DFT results

Calculations on In2PAs in P3m1 with DFT (r2SCAN) yield a conventional cell volume of 107.9 Å³, a number of formula units Z of 1 and a volume per atom of 26.97 Å³.
With DFT (r2SCAN), we obtain for orthorhombic Y-Sn compound Y₅Sn₁₁ in Immm, No. 71 a volume of the conventional unit cell of 836.8 Å³ and a number of atoms in the cell of 32.
Calculations on tetragonal Ni₅Zn₂Si (nickel zinc silicide) in I4/mmm, No. 139 with DFT (r2SCAN) yield a volume of the unit cell of 176.3 Å³ and a number of formula units Z of 2.
Calculations on cubic GdB₆ (gadolinium boride) in Pm3̄m, No. 221 with revPBE yield a unit cell volume (7 atoms) of 70.70 Å³.
With GFN1-xTB (tight binding), we obtain for tetragonal GaAl₂PAs₂ in I4̄m2, No. 119 a unit cell volume (12 atoms) of 266.1 Å³.
Calculations on orthorhombic Fe-Pt-Pd-Ni compound Fe₂PtPdNi₄ in Pmmm, No. 47 with PET-OMat-S (machine-learned potential) yield a unit cell volume of 98.89 Å³ and a number of formula units Z of 1.
With PET-OMat-S+D3(BJ) (machine-learned potential), we obtain for trigonal WMoS₃Se in P3m1, No. 156 a unit-cell volume (12 atoms) of 217.1 Å³.
With PET-MAD-S 1.6+D3(BJ) (machine-learned potential), we obtain for trigonal Sn₂GeS₃Se₃ in P31m, No. 157 a unit cell volume of 211.1 Å³ and a number of formula units Z of 1.
Calculations on tetragonal Nb₄CoP (niobium cobalt phosphide) in P4/mcc, No. 124 with DFT (PBE) yield a cell volume V (12 atoms) of 190.2 Å³.
With DFT (PBE), we obtain for orthorhombic Ti₈C₂SeS in C222, No. 21 a unit-cell volume of 386.3 Å³, a number of atoms in the cell of 24 and a volume per atom of 16.10 Å³.
With DFT (PBEsol), we obtain for tetragonal Ta-V compound TaV₆ in I4/mmm, No. 139 a conventional cell volume (Z = 2) of 191.3 Å³.
With DFT (r2SCAN), we obtain for orthorhombic Mg₃S₂Se in Immm, No. 71 a cell volume (12 atoms) of 221.5 Å³.
Calculations on tetragonal VTiTaO₆ (vanadium titanium tantalum oxide) in P4₂nm, No. 102 with SOGGA yield a cell volume (Z = 2) of 191.5 Å³ and a volume per atom of 10.64 Å³.
Calculations on orthorhombic Ta-Ni compound TaNi₅ in Cmmm, No. 65 with HISS yield a unit cell volume (12 atoms) of 135.9 Å³.
Calculations on monoclinic Ba-Ag-Au compound Ba₈AgAu₄ in C2/m, No. 12 with DFT (r2SCAN) yield a unit-cell volume of 1102 Å³ and a number of atoms in the cell of 26.
With rev-vdW-DF2, we obtain for monoclinic InBr₃ (indium bromide) in C2/m, No. 12 a cell volume V of 505.8 Å³ and a number of formula units Z of 4.
Calculations on triclinic RbHgBiBr₃Cl₃ in P1, No. 1 with MACE-MPA-0 (machine-learned potential) yield a volume of the unit cell of 352.4 Å³ and a number of formula units Z of 1.
Calculations on cubic Pr₃Au₃Sb₄ (praseodymium gold antimonide) in I4̄3d, No. 220 with r²SCAN+rVV10 yield a unit-cell volume of 1024 Å³ and a number of formula units Z of 4.
Calculations on trigonal Ga₂NP in P3m1, No. 156 with DFT (PBEsol) yield a cell volume V (4 atoms) of 62.07 Å³.
With PET-OMAD-S (machine-learned potential), we obtain for fergusonite LuTaO₄ in C2/c, No. 15 a unit cell volume (24 atoms) of 283.2 Å³.
Calculations on TiNb2Cd in F-43m with r²SCAN+rVV10 yield a unit cell volume of 287.4 Å³ and a number of atoms in the cell of 16.
With r²SCAN+rVV10, we obtain for monoclinic Ba₆RhP₂Cl₃ in C2/m, No. 12 a cell volume (24 atoms) of 813.6 Å³.
With DFT (r2SCAN), we obtain for orthorhombic SbNbO₄ in Cmc2₁, No. 36 a cell volume V of 333.4 Å³ and a number of formula units Z of 4.
With rVV10, we obtain for rhombohedral ordered Si₀.₅Sn₀.₅ in R3m, No. 160 a unit cell volume (hexagonal axes, 30 atoms) of 844.2 Å³ and a volume per atom of 28.14 Å³.